DFT results

Calculations on a (10-14) slab of thallium yttrium telluride (TlYTe$_{2}$) (space group R-3m) with r²SCAN+rVV10 yield an E$_{surf}$ of 0.42 J m-2.

Calculations on the (11-20) surface of VIrBe4 (space group P63mc) with DFT (r2SCAN) yield an E$_{surf}$ of 2.69 J m-2.

Calculations on Sc$_{2}$H$_{3}$P$_{3}$O$_{9}$(10-10) surface (space group P6$_{3}$/m) (top layer H, then P) with DFT (r2SCAN) yield an E$_{surf}$ of 0.52 J m-2.

Calculations on the (101) surface of Ti3Pt5 (space group Ibam) (ending in TiPt over TiPt3) with DFT (r2SCAN) yield an E$_{surf}$ of 2.02 J m-2.

Calculations on the (101) surface of PrCoGa (space group Pnma) (ending in Pr over Ga) with DFT (r2SCAN) yield an E$_{surf}$ of 0.93 J m-2.

With MACE-MPA-0 (machine-learned potential), we obtain for the (010) surface of Zr5In (space group Cmmm) (13.6 Å film) an E$_{surf}$ of 1.56 J m-2.

With DFT (LDA), we obtain for the (001) surface of TlO4Br (space group Pnma) (7.6 Å film) an E$_{surf}$ of 0.23 J m-2.

Calculations on a (100) slab of tungsten molybdenum oxide (WMo$_{2}$O$_{6}$) (space group P4$_{2}$/mnm) (top layer O, then 2 O) with r²SCAN+U yield an E$_{surf}$ of 1.54 J m-2.